Simulation summary

SrPd3Ga2 (space group P6/mmm) by DFT-r2SCAN → cell volume V 110.6 Å³, number of atoms in the cell 6
Ru3Al (space group Immm) by DFT-PBEsol → unit cell volume (8 atoms) 106.7 Å³, volume per atom 13.34 Å³
MgCd3Hf4N8 (space group C2) by DFT-HSE06 → unit-cell volume (32 atoms) 483.3 Å³, volume per atom 15.10 Å³
Cd2Ga2Sn3 (space group P1) by DFT-r2SCAN → cell volume (7 atoms) 169.5 Å³